{"formula": "monoclinic La4GaSb", "sg": "C2/c", "xc": "r²SCAN", "Sb NQCC (absolute value) [MHz]": 86.9, "highest Sb NQR frequency [MHz]": 26.1}
{"formula": "hexagonal Nd3CoGaS7", "sg": "P63", "xc": "HSE06", "remark": "4f levels left out", "calculated lowest direct bandgap [eV]": 2.04}
{"formula": "rhombohedral Pb4SnS4Se", "sg": "R-3m", "case": "biaxial ε_∥ = -1%, (0001) plane", "xc": "HSE06", "cell volume per atom [Å^3/atom]": 26.4}
{"formula": "As2Te3(001)/Zn3Mo2O9(001) heterojunction", "xc": "r²SCAN+rVV10 with HSE06 band edges", "ΔE_v (As2Te3 relative to Zn3Mo2O9) [eV]": 2.12, "ΔE_c (As2Te3 relative to Zn3Mo2O9) [eV]": -1.62}